First-principles data

Task: estimate the PBEsol result for CaLiBi (P63/mmc).
Answer: cell volume V (Z = 2) 151.3 Å³

Task: estimate the TM result for calcium zinc oxysulfide (P63mc).
Answer: unit cell volume (8 atoms) 137.5 Å³

Q: What does EAM (force field) give for Co2Cu3 (R-3m)?
A: The volume of the unit cell (hexagonal axes, Z = 3) is 173.4 Å³ and the volume per atom is 11.56 Å³.

Task: estimate the r2SCAN result for Pd2NiSiGe2 (P-4m2).
Answer: volume of the unit cell (Z = 1) 88.19 Å³ and volume per atom 14.70 Å³

Task: estimate the r2SCAN+rVV10 result for LiC3O3N3H3Cl (R3m).
Answer: unit-cell volume (hexagonal axes) 472.5 Å³ and number of atoms in the cell 42

Task: estimate the r2SCAN result for Y2Ni2Se (R-3m).
Answer: volume of the unit cell (hexagonal axes) 304.1 Å³ and number of atoms in the cell 15

Q: What does PET-OMAD-S (machine-learned potential) give for Cs2PdSe2 (Immm)?
A: The unit cell volume (10 atoms) is 311.2 Å³.

Q: What does MACE-MPA-0 (machine-learned potential) give for LaRh2O6 (P-31m)?
A: The volume of the unit cell is 122.9 Å³, the number of formula units Z is 1 and the volume per atom is 13.65 Å³.

Task: estimate the revTPSS result for Ni2TaAl (Fm-3m).
Answer: cell volume V (Z = 4) 207.0 Å³

Task: estimate the SevenNet-l3i5 (machine-learned potential) result for SbVSe4 (Imma).
Answer: unit cell volume (Z = 4) 611.4 Å³ and volume per atom 25.48 Å³

Q: What does OFR2 give for chalcopyrite ZnSnP2 (I-42d)?
A: The unit cell volume is 357.4 Å³ and the number of formula units Z is 4.

Q: What does r2SCAN+U give for Cu2MnTi3(PO4)6 (P1)?
A: The conventional cell volume is 439.2 Å³ and the number of atoms in the cell is 36.